Computed values

We ran r2SCAN on Al2AuPd8 (#12) and found that its unit cell volume is 327.4 Å³ and its number of atoms in the cell is 22. When SrNa4P2 (#166) is calculated with LAK, the unit cell volume (hexagonal axes, 21 atoms) is 492.9 Å³ and the volume per atom is 23.47 Å³. We ran r2SCAN on Li5N (Pmma) and found that its unit cell volume is 1043 Å³ and its number of formula units Z is 12. We ran PET-OMat-S (machine-learned potential) on Ga4PAs2Sb (#121) and found that its unit cell volume is 390.8 Å³, its number of formula units Z is 2 and its volume per atom is 24.42 Å³. When NbSeO4 (#1) is calculated with HSE06+D3, the unit cell volume (Z = 12) is 1106 Å³. We ran SCAN on PtCdPb (F-43m) and found that its unit cell volume is 273.8 Å³ and its number of atoms in the cell is 12. We ran SevenNet-0 (machine-learned potential) on ZnSnMgO3 (#156) and found that its unit cell volume (Z = 2) is 184.9 Å³. When monocalcium aluminate (#5) is calculated with r2SCAN, the unit cell volume is 360.1 Å³ and the number of atoms in the cell is 28.